DFT results

| crystal | symmetry | functional | result |
|---|---|---|---|
| HfSi₇C₄Ge₄ | P3m1 | rev-vdW-DF2 | volume of the unit cell 242.3 Å³; number of atoms in the cell 16; volume per atom 15.14 Å³ |
| YCuSnS₃ | Ama2 | GGA-PBEsol | conventional cell volume 496.5 Å³; number of formula units Z 4 |
| PtO | P4₂/mmc | LDA | cell volume (Z = 2) 49.43 Å³ |
| LiNbF₆ | Fm3̄m | r²SCAN | unit cell volume 478.4 Å³; number of formula units Z 4 |